DFT results

Crystal & Symmetry & Case & Functional & Remark & Calculated absorber band gap in the cell [eV] & expt. \\
\hline
LiGaAl2As2Se2 & P-4m2 & light: 520, lifetime: 1, gap: HSE06, bands: semilocal, shift: -0.15 & HSE06, with r²SCAN's spin-orbit correction and a shift set by hand & with an input set by hand & 2.14 & - \\
zinc-blende BP & F-43m & - & HSE06, without spin-orbit coupling & - & 1.95 & band gap = 2.0 eV (zinc blende) \\
Cd3BeTe4 & P-43m & light: 638, lifetime: 1, gap: G0W0, bands: semilocal & G0W0 from r²SCAN, with r²SCAN's spin-orbit correction & - & 2.13 & - \\